Compound, Space group, Functional, Result
Mg15Mn, P-6m2, r2SCAN, energy above the hull (EAH) 22 meV per atom; cohesive energy of the solid 1.78 eV atom⁻¹; electronic DOS g(EF) 0.38 per eV per atom; γ_bare 14.2 mJ/(mol K²); theoretical density 1.98 g/cm^3
YCo2Ge2, I4/mmm, PBEsol+DMFT, γ 9.695 mJ/(mol K²)
ordered BaMg2Ge1.5Si0.5, P-4m2, r2SCAN, energy above the hull (EAH) 47 meV per atom; cohesive energy of the solid 3.19 eV atom⁻¹; electronic DOS g(EF) 0.24 per eV per atom; γ_bare 2.90 mJ/(mol K²); theoretical density 4.17 g/cm^3
Ba2Cu2Ga, R-3m, r²SCAN+rVV10, energy above the hull (EAH) 29 meV per atom; cohesive energy of the solid 3.33 eV atom⁻¹; electronic DOS g(EF) 0.57 per eV per atom; γ_bare 6.75 mJ/(mol K²); theoretical density 5.24 g/cm^3